| Compound | Symmetry | Method | Remark | Result |
|---|---|---|---|---|
| hexagonal GeSi7 | #186 | HSE | - | magnetic moment 0.00 μB per formula unit |
| orthorhombic TiVSe2I2 | #44 | r2SCAN+rVV10 | - | total magnetic moment 3.0 μB/formula unit |
| BiFeO3 | Pm-3m | GGA-PBE | another spin order may be lower | total magnetic moment 2.72 μB per formula unit |
| orthorhombic BaPdSb2 | #63 | r2SCAN+rVV10 | - | net magnetisation per formula unit 0.00 Bohr magnetons |